r²SCAN, harmonic, at constant volume run on Sc4GeTe3 (Cmmm, orthorhombic) finished: CV(298 K) from r2SCAN harmonic phonons = 190.4 J/(mol K)
r²SCAN run on YSiBO5 (P3_1, trigonal) finished: molar heat capacity at constant volume at 50 K = 13.6 J/(mol K), molar heat capacity at constant volume at 100 K = 43.2 J/(mol K), molar heat capacity at constant volume at 200 K = 88.8 J/(mol K), molar heat capacity at constant volume at 298 K = 120.8 J/(mol K), molar heat capacity at constant volume at 600 K = 168.8 J/(mol K), molar heat capacity at constant volume at 1000 K = 187.2 J/(mol K)
r²SCAN+rVV10 run on SrOs2O8 (C2/m, monoclinic) finished: energy above the hull (EAH) = 89 meV atom⁻¹, atomization energy per atom = 5.25 eV per atom, electronic density of states at the Fermi level N(EF) = 0.47 per eV per atom, bare Sommerfeld coefficient = 12.1 mJ/(mol K²), theoretical density = 5.61 g/cm3, ΔHf (incl. SOC) = -1.440 eV per atom
r²SCAN run on Ga2Ti7O6 (C2/m, monoclinic) finished: energy above the hull (EAH) = 0.0 meV atom⁻¹, atomization energy per atom = 6.05 eV per atom, electronic density of states at the Fermi level N(EF) = 0.33 per eV per atom, bare Sommerfeld coefficient = 11.7 mJ/(mol K²), theoretical density = 5.34 g/cm3
r²SCAN run on MoPt2-type CrNi2 finished: energy above the hull (EAH) = 12 meV atom⁻¹, atomization energy per atom = 4.25 eV per atom, electronic density of states at the Fermi level N(EF) = 0.92 per eV per atom, bare Sommerfeld coefficient = 6.48 mJ/(mol K²), theoretical density = 8.44 g/cm3
r²SCAN run on Au2InSb (Amm2) finished: energy above the hull (EAH) = 57 meV atom⁻¹, atomization energy per atom = 3.06 eV per atom, electronic density of states at the Fermi level N(EF) = 0.36 per eV per atom, bare Sommerfeld coefficient = 3.44 mJ/(mol K²), theoretical density = 11.94 g/cm3, ΔHf (incl. SOC) = -0.110 eV per atom
PBEsol+DMFT run on MgScHfFe(110) surface (P4mm, tetragonal), 10.8 Å slab finished: Sommerfeld parameter γ = 7.856 mJ/(mol K²)
r²SCAN, quasi-harmonic to first order, at constant pressure, with the electrons' part, if any run on La2RuRh4B4 (Fmmm) finished: r2SCAN isobaric heat capacity at 300 K = 234 J/(mol K)